We ran r2SCAN+U on CuSr₂TeO₆ (space group I4/m) (temperature: 300) (remark: without scattering by spins) and found that its maximum directional κL at room temperature from the r2SCAN+U phonon Boltzmann transport equation is 3.05 W/(m·K), its average lattice thermal conductivity of the isotopically pure crystal at room temperature (BTE, r2SCAN+U) is 2.86 W/(m·K), its a-axis lattice thermal conductivity κ_lat at room temperature (r2SCAN+U, phonon BTE) is 3.05 W/(m·K), its b-axis κL at room temperature from the phonon BTE with r2SCAN+U is 3.05 W/(m·K) and its κL along c at room temperature (r2SCAN+U, phonon BTE) is 2.43 W/(m·K).